Computed values

When TiFeRh₃ZnAl₂ (#25) is calculated with r2SCAN, the crystallographic density Dx is 8.23 g/cc, the cohesive energy is 5.06 eV/atom and the N(EF) is 0.211 per eV per atom.

We ran r2SCAN on NbIr₂ (#139) and found that its crystallographic density Dx is 16.77 g/cc, its average nearest-neighbour interatomic distance is 2.715 angstrom, its cell length a is 3.351 angstrom, its unit-cell parameter c is 8.415 angstrom and its mean distance between the iridium site and the 10 closest atoms is 2.770 angstrom.